Crystal & Symmetry & Method & Remark & Result \\
\hline
ordered AlW₀.₅Mo₀.₅ & P4mm & DFT (PBEsol) & without LO-TO splitting & highest phonon wavenumber at q = 0 (without LO–TO splitting) 363 1/cm \\
In₂AlNP₂ & I4̄m2 & DFT (r2SCAN) & - & electron effective mass m* 0.09 m_0 \\